[r2SCAN meta-GGA] KNiUS3 in Cmcm: energy above hull = 0.0 meV/atom, cohesive energy = 4.79 eV/atom, states at Fermi level = 0.26 per eV per atom, unenhanced Sommerfeld coefficient = 3.72 mJ/(mol K²), density = 5.18 g/cm³, formation energy with spin-orbit coupling = -1.487 eV/atom
[r2SCAN meta-GGA] rhombohedral Rh3PdPt3 in R-3: energy above hull = 25 meV/atom, cohesive energy = 5.36 eV/atom, states at Fermi level = 1.31 per eV per atom, unenhanced Sommerfeld coefficient = 21.56 mJ/(mol K²), density = 16.16 g/cm³, formation energy with spin-orbit coupling = -0.007 eV/atom
[r2SCAN meta-GGA] Ni2B in C2/m: energy above hull = 15 meV/atom, cohesive energy = 5.44 eV/atom, states at Fermi level = 0.43 per eV per atom, unenhanced Sommerfeld coefficient = 3.06 mJ/(mol K²), density = 8.12 g/cm³ [expt.: Ni2B (I4/mcm): density 7.9 g/cm³ (298 K)]
[r2SCAN meta-GGA] tetragonal CaRh2In2 in P4/mbm: energy above hull = 63 meV/atom, cohesive energy = 4.07 eV/atom, states at Fermi level = 0.34 per eV per atom, unenhanced Sommerfeld coefficient = 4.00 mJ/(mol K²), density = 8.29 g/cm³